With PET-MAD-S 1.6 (machine-learned potential), we obtain for alpha-Ti (at 3 GPa) a lowest ω_opt(Γ) (< 0 if imaginary) of 113.2 cm-1.
With PBE, we obtain for Ta2VB2 (space group P4/mbm) a magnetization M of 0.00 μ_B/atom.